Calculated properties

At the PBEsol level, Li4SiGeO6 in Cm shows a volume of the conventional unit cell of 245.4 Å³ and a number of formula units Z of 2.
According to PBEsol, Al4O5 in Cmcm has a volume of the conventional unit cell (Z = 4) of 370.9 Å³.
According to vdW-DF-cx, WTaS4 in P-3m1 has a volume of the conventional unit cell (12 atoms) of 218.7 Å³ and a volume per atom of 18.22 Å³.
At the r²SCAN+rVV10 level, KAg2Br4 in C2/c shows a volume of the conventional unit cell of 823.8 Å³ and a number of formula units Z of 4.
At the r2SCAN level, CuInSn in F-43m shows a volume of the conventional unit cell of 255.9 Å³ and a number of atoms in the cell of 12.
At the r²SCAN+rVV10 level, Ag2HgGeTe3S in Cm shows a volume of the conventional unit cell (Z = 2) of 463.4 Å³.
According to r²SCAN+rVV10, Rb3P4F3 in P2/m has a volume of the conventional unit cell (10 atoms) of 195.1 Å³.
At the r2SCAN level, CaAgPO4 in Cmcm shows a volume of the conventional unit cell of 359.8 Å³, a number of formula units Z of 4 and a volume per atom of 12.85 Å³.